When RhW in P6̄m2 is calculated with vdW-DF-C09, the cell volume V is 29.31 Å³ and the number of formula units Z is 1.

When TiO₂ in P6₂22 is calculated with Buckingham (force field), the cell volume V (9 atoms) is 192.6 Å³.

When CuAu₂FrTe₂ in C2/m is calculated with PBEsol, the cell volume V is 401.7 Å³, the number of formula units Z is 2 and the volume per atom is 33.48 Å³.

We ran GFN1-xTB (tight binding) on InBAl₂P₄ in P3m1 and found that its cell volume V is 162.7 Å³, its number of atoms in the cell is 8 and its volume per atom is 20.33 Å³.

When AlSrO₂F in P4̄2₁m is calculated with r2SCAN, the cell volume V is 149.3 Å³, the number of atoms in the cell is 10 and the volume per atom is 14.93 Å³.

When BaGe₂ in P4₃32 is calculated with r2SCAN, the cell volume V is 334.9 Å³ and the number of atoms in the cell is 12.

We ran PBEsol on MnRh₅ in P3̄m1 and found that its cell volume V is 78.50 Å³ and its number of atoms in the cell is 6.

We ran OFR2 on BaLu2Se3 in P-3m1 and found that its cell volume V (6 atoms) is 150.1 Å³.